| formula | space group | theory | result |
|---|---|---|---|
| AlGaRh2Mn2Ti2 | P-4m2, No. 115 | DFT-r2SCAN | Bader volume averaged over Ti sites 10.0 Å3; Bader volume averaged over Mn sites 13.6 Å3; Bader volume averaged over Rh sites 22.0 Å3; Bader volume averaged over Ga sites 14.6 Å3; Bader volume averaged over Al sites 8.8 Å3 |
| Ca4Zn3Ge | R-3m | DFT-r2SCAN | Bader volume averaged over Ca sites 15.0 Å3; Bader volume averaged over Zn sites 31.3 Å3; Bader volume averaged over Ge sites 38.6 Å3 |
| Al2PtRhCo2Mn2 | P-4m2, No. 115 | DFT-r2SCAN | Bader volume averaged over Mn sites 10.2 Å3; Bader volume averaged over Co sites 13.8 Å3; Bader volume averaged over Rh sites 20.9 Å3; Bader volume averaged over Pt sites 23.2 Å3; Bader volume averaged over Al sites 5.6 Å3 |
| C8H10BrN3O2 | Cc, No. 9 | r²SCAN+rVV10 | Bader volume averaged over C sites 8.5 Å3; Bader volume averaged over H sites 4.3 Å3; Bader volume averaged over O sites 18.0 Å3; Bader volume averaged over N sites 14.1 Å3; Bader volume averaged over Br sites 39.7 Å3 |